Calculated properties

At the DFT-r2SCAN level, Li4YbN2 (I41/amd) shows an atomic volume of 12.4 A^3/atom.
At the TASK level, CrAu2 (Pnma) (at 6 GPa) shows a DOS within ~0.4 eV of E$_{F}$ of 0.399 states/eV per atom and a largest atomic spin magnetic moment of 3.989 Bohr magnetons.
According to DFT-PBEsol, Zn4AlGaO7 (P63/mmc) (-3% biaxial strain in the (0001) plane) has an atomic volume of 10.6 A^3/atom.
At the DFT-r2SCAN level, Sc2Ti2O7 (C2/m) (remark: without LO-TO splitting) shows a top zone-centre optical mode of 886 1/cm.